{"compound": "Cs2Hg3Ge2S8", "space_group": "P-1, triclinic", "method": "r2SCAN+rVV10", "electrons per atom (filled shells, Ge 4p)": 2.2, "electrons per atom (filled shells, S 3p)": 4.8, "band centre from the valence band top (filled shells, S 3p) [eV]": -1.91}
{"compound": "MgZrO3", "space_group": "Pnma", "method": "DFT (r2SCAN)", "bulk modulus [GPa]": 175}
{"compound": "non-crystalline Si0.56Mg0.32Y0.12O1.62", "method": "r2SCAN+rVV10", "remark": "a learned potential made the glass", "electronic dielectric constant": 2.61, "static dielectric constant": 7.31}
{"compound": "Cs3AcAs2O6", "space_group": "P-3m1, trigonal", "method": "DFT (r2SCAN)", "nearest neighbours (As–O) [Å]": 1.77, "nearest neighbours (Ac–O) [Å]": 2.50, "nearest neighbours (Cs–O) [Å]": 3.16}